{"formula": "Cs1 Li2 S4 Ta1", "sg": "I-42m", "xc": "DFT-r2SCAN", "V/N [Å³ per atom]": 26.5}
{"formula": "Al2 Ni4 Sc1 Si2 Zr2", "sg": "Immm", "xc": "DFT-PBE", "crystal density [g/cm³]": 5.75, "cohesive energy [eV per atom]": 5.41, "total DOS at the Fermi energy [per eV per atom]": 0.57}